[r²SCAN] CoGa4Al (No. 140): ħΩ_p = 2.9 eV, square root of the mean-square Fermi velocity = 0.37 ×10⁶ m/s, electron–phonon coupling-weighted log-average phonon energy ħω_log = 14 meV, Allen–Dynes root-mean-square phonon frequency ω2 = 17 meV, λ⟨ω²⟩ = 200 meV², λ-weighted median phonon energy = 14 meV